Q: What does r²SCAN give for tetragonal SrZn2GaSi in I4mm, #107?
A: The CIE L* is 75, the a* is 1, the CIELAB yellow-blue coordinate b* is -4 and the C* is 4.

Q: What does r²SCAN give for tetragonal Ti2CrIr in P4/mmm, #123?
A: The CIE L* is 78, the a* is 1, the CIELAB yellow-blue coordinate b* is -1 and the C* is 1.

Q: What does r²SCAN give for Ti2Ni2Cu2InAl in P-4m2?
A: The CIE L* is 72, the a* is -2, the CIELAB yellow-blue coordinate b* is 1 and the C* is 3.

Task: estimate the r²SCAN result for orthorhombic Ba2TaOS3 in Immm, #71.
Answer: CIE L* 51, a* -3, CIELAB yellow-blue coordinate b* -9 and C* 9

Task: estimate the r²SCAN result for rhombohedral Zr2RhAl3 in R-3m, #166.
Answer: CIE L* 79, a* 2, CIELAB yellow-blue coordinate b* 7 and C* 7

Q: What does r2SCAN+rVV10 give for tetragonal Hg2GePo4 in I-4, #82?
A: The CIE L* is 74, the a* is -2, the CIELAB yellow-blue coordinate b* is 5 and the C* is 5.

Task: estimate the r²SCAN result for monoclinic Mg3CuIn in C2/m, #12.
Answer: CIE L* 89, a* -3, CIELAB yellow-blue coordinate b* -3 and C* 5

Task: estimate the r²SCAN result for monoclinic TiIrP in P21/m, #11.
Answer: CIE L* 78, a* 0.00, CIELAB yellow-blue coordinate b* 3 and C* 3

Task: estimate the r²SCAN result for tetragonal TaVMn2 in P4/mmm, #123.
Answer: CIE L* 83, a* 1, CIELAB yellow-blue coordinate b* 0.00 and C* 1

Task: estimate the r²SCAN result for rhombohedral BaRh12P6 in R-3m, #166.
Answer: CIE L* 75, a* 0.00, CIELAB yellow-blue coordinate b* 1 and C* 1

Q: What does r2SCAN+rVV10 give for monoclinic ordered Y3AsTe1.5Se0.5 in C2/m, #12?
A: The CIE L* is 53, the a* is 0.00, the CIELAB yellow-blue coordinate b* is -4 and the C* is 4.

Q: What does r²SCAN give for tetragonal CuAgAl2 in P4/mmm, #123?
A: The CIE L* is 88, the a* is 2, the CIELAB yellow-blue coordinate b* is 4 and the C* is 5.

Q: What does r²SCAN give for tetragonal Sc2MgTiO in P4/mmm, #123?
A: The CIE L* is 73, the a* is 3, the CIELAB yellow-blue coordinate b* is -2 and the C* is 4.

Task: estimate the r²SCAN result for orthorhombic Ca5MgAg6 in Immm, #71.
Answer: CIE L* 88, a* 2, CIELAB yellow-blue coordinate b* 6 and C* 6

Task: estimate the r²SCAN result for Ba2Pd6AuBi in R-3.
Answer: CIE L* 77, a* -2, CIELAB yellow-blue coordinate b* 4 and C* 4

Task: estimate the r²SCAN result for rhombohedral BaAu5 in R32, #155.
Answer: CIE L* 77, a* 3, CIELAB yellow-blue coordinate b* 12 and C* 13

Q: What does r²SCAN give for hexagonal HfZr5 in P6/mmm, #191?
A: The CIE L* is 80, the a* is -1, the CIELAB yellow-blue coordinate b* is -1 and the C* is 1.

Q: What does r²SCAN give for tetragonal Mg3Pd4Si in I4/mmm, #139?
A: The CIE L* is 78, the a* is 8, the CIELAB yellow-blue coordinate b* is 21 and the C* is 22.

Task: estimate the r²SCAN result for orthorhombic Hf3Zn3Al in Imm2, #44.
Answer: CIE L* 73, a* 1, CIELAB yellow-blue coordinate b* 1 and C* 2

Q: What does r²SCAN give for HfRhIrCu in Pmmm?
A: The CIE L* is 80, the a* is 1, the CIELAB yellow-blue coordinate b* is -1 and the C* is 1.

Q: What does r²SCAN give for Sc2WNi9 in P4/mmm?
A: The CIE L* is 83, the a* is -2, the CIELAB yellow-blue coordinate b* is 0.00 and the C* is 2.

Task: estimate the r²SCAN result for orthorhombic Pd5PtCu2 in Pbam, #55.
Answer: CIE L* 86, a* 0.00, CIELAB yellow-blue coordinate b* 3 and C* 3

Task: estimate the r²SCAN result for monoclinic Cu4Ag2Au5 in C2/m, #12.
Answer: CIE L* 84, a* 5, CIELAB yellow-blue coordinate b* 11 and C* 12

Q: What does r²SCAN give for orthorhombic Sr2RhPt in Amm2, #38?
A: The CIE L* is 69, the a* is 3, the CIELAB yellow-blue coordinate b* is -3 and the C* is 4.